Simulation summary

formula, space group, theory, remark, result
InPd2Sb, #14, r2SCAN, -, unit cell volume (16 atoms) 312.5 Å³
BeCdTe2, #33, HSE06+D3, -, unit cell volume 425.4 Å³; number of atoms in the cell 16; volume per atom 26.59 Å³
Sn2SSe, R-3m, LDA, -, unit cell volume (hexagonal axes) 299.4 Å³; number of atoms in the cell 12; volume per atom 24.95 Å³
B1 PbSe, -, r²SCAN+rVV10, -, unit cell volume (Z = 4) 231.5 Å³; volume per atom 28.94 Å³
IrGe, #62, rev-vdW-DF2, -, unit cell volume (8 atoms) 129.1 Å³
cubic Y2O3, -, r²SCAN+D3(BJ), -, unit cell volume (Z = 16) 1185 Å³
VH2, #139, r2SCAN, -, unit cell volume (Z = 2) 39.60 Å³
YZnMg, #189, PBEsol, -, unit cell volume (9 atoms) 207.4 Å³
W2CSi, #166, PBE, -, "unit cell volume (hexagonal axes, Z = 3) 154.6 Å³"
AlB2N2Sb, #44, HSE06, doubtful: it relaxed to a cell whose proportions differ from the given one's by over 8%, unit cell volume 210.8 Å³; number of atoms in the cell 12
CoNbO4, I41md, r²SCAN+U, -, unit cell volume (24 atoms) 246.5 Å³
GeS2, #137, PBE+D3, -, unit cell volume 135.4 Å³; number of formula units Z 2
PtZrSi, #216, SevenNet-0 (machine-learned potential), -, unit cell volume 231.9 Å³; number of atoms in the cell 12
BiPO4, I41/amd, r2SCAN, -, unit cell volume 313.9 Å³; number of atoms in the cell 24
Al31AgV64C32, #187, r2SCAN, -, unit cell volume 1517 Å³; number of atoms in the cell 128
cubic perovskite SnCaO3, #221, r2SCAN, -, unit cell volume 65.06 Å³; number of atoms in the cell 5; volume per atom 13.01 Å³